Calculated properties

At the SevenNet-l3i5 (machine-learned potential) level, In₂Al₂PSb₃ in Pmm2 shows a unit-cell volume of 243.3 Å³ and a number of formula units Z of 1.
At the rev-vdW-DF2 level, InBNP in C2/m shows a cell volume V (16 atoms) of 249.5 Å³ and a volume per atom of 15.59 Å³.
According to r²SCAN, TiWCo₂Si₄ in P2/m has a volume of the unit cell of 103.7 Å³ and a number of atoms in the cell of 8.
At the DFT-LDA level, Sc3RuGaAl2Ge2 in Amm2 shows a cell volume V (Z = 2) of 298.9 Å³.